{"compound": "NaPTeO5", "space_group": "No. 2", "system": "n-type carriers", "method": "HSE06 + spin-orbit coupling", "Seebeck coefficient at 600 K (doping 1e+18 per cm³) [μV/K]": -684, "Seebeck coefficient at 600 K (doping 1e+19 per cm³) [μV/K]": -486, "Seebeck coefficient at 600 K (doping 1e+20 per cm³) [μV/K]": -290, "Seebeck coefficient at 600 K (doping 1e+21 per cm³) [μV/K]": -112}
{"compound": "a-Si63C37 (2.449 g/cm3)", "method": "r2SCAN+rVV10", "remark": "a learned potential made the glass", "Young's modulus [GPa]": 167.798, "mean bond length [Å]": 2.036, "formation energy [eV/atom]": 0.261, "pressure [GPa]": -5.330}
{"compound": "Ti2HfC", "space_group": "No. 12", "method": "r²SCAN", "density [g/cm³]": 7.52, "energy above competing phases [meV/atom]": 119, "cohesive energy [eV/atom]": 6.29, "states at Fermi level [per eV per atom]": 0.69}
{"compound": "RuMnNbTa", "space_group": "No. 99", "method": "r²SCAN", "remark": "metallic, and in good metals electrons carry most of the heat", "bulk over shear modulus": 2.50, "longitudinal sound speed [km/s]": 5.70, "transverse sound speed [km/s]": 2.91, "mean sound speed [km/s]": 3.26, "Debye temperature [K]": 394, "minimum lattice thermal conductivity [W/(m K)]": 1.1}
{"compound": "Cu5Ge", "space_group": "No. 12", "method": "r²SCAN", "plasma frequency [eV]": 7.54, "rms Fermi velocity [×10⁵ m/s]": 9.55, "resistivity times mean free path [×10⁻¹⁶ Ω m²]": 8.51, "lowest plasma frequency [eV]": 6.92, "highest plasma frequency [eV]": 7.96, "resistivity times mean free path along best axis [×10⁻¹⁶ Ω m²]": 7.97}
{"compound": "YB2C4", "space_group": "No. 65", "method": "r²SCAN", "calculated band gap [eV]": 0.0}
{"compound": "BaPdS2", "space_group": "Cmcm", "system": "S vacancy, in the growth that favours it most", "method": "r2SCAN+rVV10 with HSE06 band edges", "remark": "further charges may be stable", "formation energy with Fermi level in mid gap [eV]": 1.45}
{"compound": "V2GaN", "space_group": "P63/mmc", "system": "(10-10) surface", "method": "r²SCAN", "surface energy [J/m2]": 1.6}
{"compound": "Pd2Ca2Si", "space_group": "No. 71", "method": "r²SCAN", "electron-phonon coupling constant λ": 0.393, "electrons' mean free path at 300 K [nm]": 8.516}
{"compound": "Sc2CS", "space_group": "No. 166", "method": "r2SCAN-L", "volume [Å³/atom]": 15}
{"compound": "ordered In0.5Al0.5N", "space_group": "No. 122", "method": "r2SCAN+rVV10", "formation energy [eV/atom]": -0.9}
{"compound": "YOF(0001) with a WP2(010) overlayer", "method": "r2SCAN+rVV10", "remark": "this method failed a lab check: work of separation", "work of separation [J/m²]": 0.34}
{"compound": "VMnKF6", "space_group": "No. 149", "system": "-1% biaxial strain in the (0001) plane", "method": "HSE", "strain normal to the (0001) plane [%]": 1.298}
{"compound": "TmMoO4F", "space_group": "C2/m", "system": "Mo on Tm's site, in the growth that favours it most", "method": "r2SCAN with HSE06 band edges", "remark": "further charges may be stable", "formation energy with Fermi level at valence band top (charge +3) [eV]": -5.16, "formation energy with Fermi level at valence band top (charge +2) [eV]": -3.70, "formation energy with Fermi level at valence band top (charge +1) [eV]": -1.39, "formation energy with Fermi level at valence band top (charge 0) [eV]": 1.75}
{"compound": "TmCsS2", "space_group": "No. 166", "method": "r2SCAN+rVV10", "remark": "4f levels left out", "energy above hull [meV/atom]": 0.0, "density [g/cm³]": 5.49}
{"compound": "InLa4Ge2", "space_group": "No. 122", "method": "r²SCAN", "absorption of a small sphere in water (400 to 700 nm) [μm²/μm³]": 18, "absorption of a small sphere in water (700 to 1350 nm) [μm²/μm³]": 6.3}